Computed values

formula & symmetry & method & result \\
\hline
Rb4NaCe3O8 & R-3m & r²SCAN+U & energy above hull 12 meV/atom; states at Fermi level 0.73 per eV per atom; unenhanced Sommerfeld coefficient 27.5 mJ/(mol K²); density 5.23 g/cm³ \\
monoclinic Ti₂CoAs & P2₁/m, monoclinic & r2SCAN & energy above hull 113 meV/atom; cohesive energy 4.91 eV/atom; states at Fermi level 0.64 per eV per atom; unenhanced Sommerfeld coefficient 6.04 mJ/(mol K²); density 6.45 g/cm³ \\
monoclinic Ba₆PSe₂Br₃ & C2/m, monoclinic & r²SCAN+rVV10 & energy above hull 0.0 meV/atom; cohesive energy 4.31 eV/atom; states at Fermi level 0.34 per eV per atom; unenhanced Sommerfeld coefficient 9.7 mJ/(mol K²); density 4.85 g/cm³ \\
cubic Ca₃Co₄As₄ & I4̄3m, cubic & r2SCAN & energy above hull 77 meV/atom; cohesive energy 3.99 eV/atom; states at Fermi level 0.34 per eV per atom; unenhanced Sommerfeld coefficient 8.8 mJ/(mol K²); density 5.70 g/cm³ \\
tetragonal Sr₂Bi₂Ti₂OF₂ & I4/mmm, tetragonal & r2SCAN & energy above hull 0.0 meV/atom; cohesive energy 4.82 eV/atom; states at Fermi level 0.06 per eV per atom; unenhanced Sommerfeld coefficient 1.35 mJ/(mol K²); density 6.72 g/cm³; formation energy with spin-orbit coupling -2.349 eV/atom \\
MgPd6Au5 & Immm & r2SCAN & energy above hull 10 meV/atom; cohesive energy 3.87 eV/atom; states at Fermi level 0.45 per eV per atom; unenhanced Sommerfeld coefficient 12.8 mJ/(mol K²); density 14.19 g/cm³; formation energy with spin-orbit coupling -0.260 eV/atom \\
tetragonal ScIrGaAl₄ & P4/mmm, tetragonal & r2SCAN & energy above hull 2 meV/atom; cohesive energy 4.75 eV/atom; states at Fermi level 0.25 per eV per atom; unenhanced Sommerfeld coefficient 4.20 mJ/(mol K²); density 5.83 g/cm³; formation energy with spin-orbit coupling -0.695 eV/atom \\
tetragonal Ti₃TaIr₂ & P4/mmm, tetragonal & r2SCAN & energy above hull 85 meV/atom; cohesive energy 6.71 eV/atom; states at Fermi level 0.66 per eV per atom; unenhanced Sommerfeld coefficient 9.36 mJ/(mol K²); density 12.56 g/cm³; formation energy with spin-orbit coupling -0.663 eV/atom \\